Simulation summary

intermetallic La$_2$Pt$_3$Ga$_4$Sn [P$\bar{4}$m2]; DFT (r2SCAN); unscreened plasma energy of the conduction electrons 4.30 eV; smallest principal Drude plasma energy ħω_p 2.44 eV; lowest volume plasmon energy E$_p$ 13.77 eV; plasmonic figure of merit −ε′/ε″ at 633 nm 0.18; percentage of solar radiation absorbed by an opaque slab 41 %; daylight transmission at 10 nm thickness 28 %
intermetallic NbGa [Cmcm]; DFT (r2SCAN); unscreened plasma energy of the conduction electrons 3.12 eV; smallest principal Drude plasma energy ħω_p 2.71 eV; lowest volume plasmon energy E$_p$ 18.25 eV; percentage of solar radiation absorbed by an opaque slab 45 %; daylight transmission at 10 nm thickness 25 %; hyperbolic spectral bandwidth Δ(ħω) 0.00 eV
beta-MoNi$_4$; DFT (r2SCAN); unscreened plasma energy of the conduction electrons 3.28 eV; smallest principal Drude plasma energy ħω_p 3.02 eV; lowest volume plasmon energy E$_p$ 12.60 eV; percentage of solar radiation absorbed by an opaque slab 34 %; daylight transmission at 10 nm thickness 8 %; hyperbolic spectral bandwidth Δ(ħω) 0.00 eV
lanthanum copper germanide (La$_2$CuGe$_3$) [P$\bar{6}$m2]; DFT (r2SCAN); unscreened plasma energy of the conduction electrons 3.68 eV; smallest principal Drude plasma energy ħω_p 1.36 eV; lowest volume plasmon energy E$_p$ 13.65 eV; plasmonic figure of merit −ε′/ε″ at 633 nm 0.04; percentage of solar radiation absorbed by an opaque slab 45 %; daylight transmission at 10 nm thickness 24 %
LaIrPdSi2 [I-4m2]; DFT (r2SCAN); unscreened plasma energy of the conduction electrons 3.79 eV; lowest volume plasmon energy E$_p$ 16.03 eV; percentage of solar radiation absorbed by an opaque slab 44 %; daylight transmission at 10 nm thickness 33 %; hyperbolic spectral bandwidth Δ(ħω) 0.00 eV; mean ε2 over 800–2500 nm (interband only, no Drude term) 34
mercury oxide (HgO) [I4/mmm]; DFT (r2SCAN); unscreened plasma energy of the conduction electrons 2.62 eV; smallest principal Drude plasma energy ħω_p 2.06 eV; lowest volume plasmon energy E$_p$ 0.92 eV; width of the transparent region above the plasmon frequency 0.48 eV; percentage of solar radiation absorbed by an opaque slab 71 %; daylight transmission at 10 nm thickness 53 %
terbium platinum phosphide (TbPtP) [P$\bar{6}$m2]; DFT (r2SCAN); unscreened plasma energy of the conduction electrons 4.17 eV; lowest volume plasmon energy E$_p$ 16.28 eV; percentage of solar radiation absorbed by an opaque slab 54 %; daylight transmission at 10 nm thickness 37 %; hyperbolic spectral bandwidth Δ(ħω) 0.00 eV; mean ε2 over 800–2500 nm (interband only, no Drude term) 13
Hf5VSb2 [I4/mcm]; DFT (r2SCAN); unscreened plasma energy of the conduction electrons 3.19 eV; smallest principal Drude plasma energy ħω_p 2.38 eV; lowest volume plasmon energy E$_p$ 18.37 eV; percentage of solar radiation absorbed by an opaque slab 46 %; daylight transmission at 10 nm thickness 23 %; hyperbolic spectral bandwidth Δ(ħω) 0.00 eV
La3Al2Si2 [C2/m]; DFT (r2SCAN); unscreened plasma energy of the conduction electrons 2.57 eV; smallest principal Drude plasma energy ħω_p 2.30 eV; lowest volume plasmon energy E$_p$ 13.02 eV; percentage of solar radiation absorbed by an opaque slab 47 %; daylight transmission at 10 nm thickness 24 %; hyperbolic spectral bandwidth Δ(ħω) 0.00 eV
hafnium zirconium titanium nitride (HfZr$_2$TiN) [P4/mmm]; DFT (r2SCAN); unscreened plasma energy of the conduction electrons 3.00 eV; smallest principal Drude plasma energy ħω_p 2.92 eV; lowest volume plasmon energy E$_p$ 17.07 eV; plasmonic figure of merit −ε′/ε″ at 633 nm 0.03; percentage of solar radiation absorbed by an opaque slab 44 %; daylight transmission at 10 nm thickness 29 %
titanium ruthenium arsenide (TiRuAs) [Pnma]; DFT (r2SCAN); unscreened plasma energy of the conduction electrons 2.57 eV; smallest principal Drude plasma energy ħω_p 2.22 eV; lowest volume plasmon energy E$_p$ 22.25 eV; percentage of solar radiation absorbed by an opaque slab 45 %; daylight transmission at 10 nm thickness 19 %; hyperbolic spectral bandwidth Δ(ħω) 0.00 eV
barium zinc fluoride (Ba$_4$Zn$_6$F$_{19}$) [I23]; DFT (r2SCAN); unscreened plasma energy of the conduction electrons 1.95 eV; lowest volume plasmon energy E$_p$ 1.27 eV; interband absorption edge 8.14 eV; width of the transparent region above the plasmon frequency 6.87 eV; percentage of solar radiation absorbed by an opaque slab 81 %; daylight transmission at 10 nm thickness 98 %
Pd3PtCu2 [Cmmm]; DFT (r2SCAN); unscreened plasma energy of the conduction electrons 5.37 eV; smallest principal Drude plasma energy ħω_p 4.84 eV; plasmonic figure of merit −ε′/ε″ at 633 nm 0.83; percentage of solar radiation absorbed by an opaque slab 27 %; daylight transmission at 10 nm thickness 24 %; hyperbolic spectral bandwidth Δ(ħω) 0.00 eV
niobium tin germanide (Nb$_{12}$Sn$_3$Ge) [Pmmm]; DFT (r2SCAN); unscreened plasma energy of the conduction electrons 2.97 eV; smallest principal Drude plasma energy ħω_p 2.90 eV; lowest volume plasmon energy E$_p$ 19.44 eV; percentage of solar radiation absorbed by an opaque slab 40 %; daylight transmission at 10 nm thickness 18 %; hyperbolic spectral bandwidth Δ(ħω) 0.00 eV
intermetallic Y$_5$Pt$_6$ [Cmmm]; DFT (r2SCAN); unscreened plasma energy of the conduction electrons 3.72 eV; smallest principal Drude plasma energy ħω_p 3.01 eV; lowest volume plasmon energy E$_p$ 10.88 eV; percentage of solar radiation absorbed by an opaque slab 46 %; daylight transmission at 10 nm thickness 25 %; hyperbolic spectral bandwidth Δ(ħω) 0.00 eV
GeTe$_2$Ti$_6$ [P$\bar{6}$2m]; DFT (r2SCAN); unscreened plasma energy of the conduction electrons 1.58 eV; smallest principal Drude plasma energy ħω_p 1.36 eV; lowest volume plasmon energy E$_p$ 18.42 eV; plasmonic figure of merit −ε′/ε″ at 633 nm 0.13; percentage of solar radiation absorbed by an opaque slab 43 %; daylight transmission at 10 nm thickness 24 %
NSiTa$_3$ [Cmcm]; DFT (r2SCAN); unscreened plasma energy of the conduction electrons 3.89 eV; smallest principal Drude plasma energy ħω_p 2.56 eV; lowest volume plasmon energy E$_p$ 21.71 eV; plasmonic figure of merit −ε′/ε″ at 633 nm 0.05; percentage of solar radiation absorbed by an opaque slab 39 %; daylight transmission at 10 nm thickness 22 %
PaRuIn [C2/m]; DFT (r2SCAN); unscreened plasma energy of the conduction electrons 2.64 eV; smallest principal Drude plasma energy ħω_p 1.85 eV; lowest volume plasmon energy E$_p$ 13.13 eV; percentage of solar radiation absorbed by an opaque slab 47 %; daylight transmission at 10 nm thickness 23 %; hyperbolic spectral bandwidth Δ(ħω) 0.00 eV
lanthanum telluride (LaTe$_2$) [P4/nmm]; r²SCAN+rVV10; unscreened plasma energy of the conduction electrons 4.69 eV; smallest principal Drude plasma energy ħω_p 0.23 eV; lowest volume plasmon energy E$_p$ 15.07 eV; percentage of solar radiation absorbed by an opaque slab 55 %; daylight transmission at 10 nm thickness 60 %; hyperbolic spectral bandwidth Δ(ħω) 1.25 eV
ScMgAl2 [Cmcm]; DFT (r2SCAN); unscreened plasma energy of the conduction electrons 4.35 eV; smallest principal Drude plasma energy ħω_p 4.16 eV; lowest volume plasmon energy E$_p$ 14.22 eV; percentage of solar radiation absorbed by an opaque slab 40 %; daylight transmission at 10 nm thickness 18 %; hyperbolic spectral bandwidth Δ(ħω) 0.00 eV
yttrium palladium platinum silicide (Y$_2$PdPt$_3$Si$_4$) [P$\bar{4}$m2]; DFT (r2SCAN); unscreened plasma energy of the conduction electrons 4.85 eV; smallest principal Drude plasma energy ħω_p 3.74 eV; lowest volume plasmon energy E$_p$ 18.24 eV; plasmonic figure of merit −ε′/ε″ at 633 nm 0.31; percentage of solar radiation absorbed by an opaque slab 43 %; daylight transmission at 10 nm thickness 41 %
intermetallic Sr$_2$AgIn$_3$Ga$_4$ [P$\bar{4}$m2]; DFT (r2SCAN); unscreened plasma energy of the conduction electrons 4.41 eV; smallest principal Drude plasma energy ħω_p 2.66 eV; lowest volume plasmon energy E$_p$ 11.86 eV; percentage of solar radiation absorbed by an opaque slab 39 %; daylight transmission at 10 nm thickness 19 %; hyperbolic spectral bandwidth Δ(ħω) 0.00 eV
Sc3Rh2In4 [P-6]; DFT (r2SCAN); unscreened plasma energy of the conduction electrons 2.59 eV; smallest principal Drude plasma energy ħω_p 1.95 eV; lowest volume plasmon energy E$_p$ 12.77 eV; percentage of solar radiation absorbed by an opaque slab 47 %; daylight transmission at 10 nm thickness 23 %; hyperbolic spectral bandwidth Δ(ħω) 0.00 eV
HfNbAg2Ge4 [P4mm]; DFT (r2SCAN); unscreened plasma energy of the conduction electrons 3.26 eV; smallest principal Drude plasma energy ħω_p 2.22 eV; lowest volume plasmon energy E$_p$ 16.92 eV; percentage of solar radiation absorbed by an opaque slab 41 %; daylight transmission at 10 nm thickness 16 %; hyperbolic spectral bandwidth Δ(ħω) 0.00 eV
intermetallic CrCo$_4$Ni [P4/mmm]; DFT (r2SCAN); unscreened plasma energy of the conduction electrons 5.56 eV; smallest principal Drude plasma energy ħω_p 4.71 eV; lowest volume plasmon energy E$_p$ 12.38 eV; plasmonic figure of merit −ε′/ε″ at 633 nm 0.39; percentage of solar radiation absorbed by an opaque slab 30 %; daylight transmission at 10 nm thickness 17 %
titanium zinc carbide (Ti$_3$ZnC) [Pm$\bar{3}$m]; DFT (r2SCAN); unscreened plasma energy of the conduction electrons 3.45 eV; lowest volume plasmon energy E$_p$ 16.21 eV; percentage of solar radiation absorbed by an opaque slab 49 %; daylight transmission at 10 nm thickness 17 %; mean ε2 over 800–2500 nm (interband only, no Drude term) 13
intermetallic SrAg$_9$Al$_2$ [I4$_1$/amd]; DFT (r2SCAN); unscreened plasma energy of the conduction electrons 4.18 eV; smallest principal Drude plasma energy ħω_p 4.01 eV; lowest volume plasmon energy E$_p$ 7.46 eV; plasmonic figure of merit −ε′/ε″ at 633 nm 2.8; percentage of solar radiation absorbed by an opaque slab 16 %; daylight transmission at 10 nm thickness 43 %
intermetallic La$_3$Ni$_4$Cu$_2$ [C2/m]; DFT (r2SCAN); unscreened plasma energy of the conduction electrons 3.10 eV; smallest principal Drude plasma energy ħω_p 2.50 eV; lowest volume plasmon energy E$_p$ 10.89 eV; percentage of solar radiation absorbed by an opaque slab 40 %; daylight transmission at 10 nm thickness 23 %; hyperbolic spectral bandwidth Δ(ħω) 0.00 eV
Ge$_2$SbTe$_3$Y$_6$ [C2/m]; r²SCAN+rVV10; unscreened plasma energy of the conduction electrons 2.98 eV; smallest principal Drude plasma energy ħω_p 2.72 eV; lowest volume plasmon energy E$_p$ 0.81 eV; interband absorption edge 0.92 eV; width of the transparent region above the plasmon frequency 0.12 eV; percentage of solar radiation absorbed by an opaque slab 63 %
intermetallic Sr$_2$NiCu$_3$ [Fmmm]; DFT (r2SCAN); unscreened plasma energy of the conduction electrons 4.08 eV; smallest principal Drude plasma energy ħω_p 3.67 eV; lowest volume plasmon energy E$_p$ 7.12 eV; plasmonic figure of merit −ε′/ε″ at 633 nm 0.17; percentage of solar radiation absorbed by an opaque slab 44 %; daylight transmission at 10 nm thickness 32 %
titanium chromium boride (TiCrB$_4$) [P6/mmm]; DFT (r2SCAN); unscreened plasma energy of the conduction electrons 3.76 eV; smallest principal Drude plasma energy ħω_p 3.70 eV; lowest volume plasmon energy E$_p$ 23.83 eV; percentage of solar radiation absorbed by an opaque slab 44 %; daylight transmission at 10 nm thickness 24 %; hyperbolic spectral bandwidth Δ(ħω) 0.00 eV
intermetallic Mg$_3$Zn$_{13}$ [Amm2]; DFT (r2SCAN); unscreened plasma energy of the conduction electrons 8.46 eV; lowest volume plasmon energy E$_p$ 12.01 eV; plasmonic figure of merit −ε′/ε″ at 633 nm 3.3; percentage of solar radiation absorbed by an opaque slab 10 %; daylight transmission at 10 nm thickness 20 %; hyperbolic spectral bandwidth Δ(ħω) 0.00 eV